Computed values

Within r²SCAN+rVV10, amorphous Si-Ca-O-N (cation ratio Si:Ca = 51:49, N/(N+O) = 0.26) (remark: a learned potential made the glass; this method failed its lab check; its conductivities tend to be low) is found to have an Allen-Feldman thermal conductivity at 600 K of 0.991 W m⁻¹ K⁻¹.
Within PBEsol+DMFT, the (100) surface plane of Pt₂FeTa (No. 139) (film 3.8 angstroms in thickness) is found to have a maximum PM-phase persistent d-shell moment of 2.211 Bohr magnetons and an instantaneous d-shell moment (maximum over sites) of 2.569 Bohr magnetons.
Within HSE06 hybrid DFT, Au₂O₆S (No. 7) is found to have a calculated E_gap of 2.63 eV.
Within r2SCAN meta-GGA, amorphous Hf-Mg-Si-O-N (cation ratio Hf:Mg:Si = 70:22:8, N/(N+O) = 0.2) (remark: a learned potential made the glass) is found to have a low-frequency dielectric constant of 17.405.
Within r2SCAN meta-GGA, Ru₄Ta₃Mg (No. 139) is found to have a volume-normalized absorption cross section of a small nanosphere in water (400–700 nm) of 7.4 μm²/μm³ and a volume-normalized absorption cross section of a small nanosphere in water (700–1350 nm) of 3.5 μm²/μm³.
PtTi₃S₈ (No. 166) (under 3 GPa pressure) was studied in vdW-DF-cx (remark: doubtful: the gap is so narrow that the bands may be crossed or inverted), where its calculated direct band gap equals 0.047 eV.
Within r2SCAN meta-GGA, GaPd₂La₂ (No. 127) is found to have a CIELAB lightness of 75, an a* coordinate in CIELAB color space of 3, a color parameter b* of 4 and a chroma in the CIE L*a*b* colour space of 5.
BiSn4Te2Se (P2/m) was studied in r²SCAN+rVV10, where its partial DOS of Se 4p states at EF per eV and Se atom equals 0.20.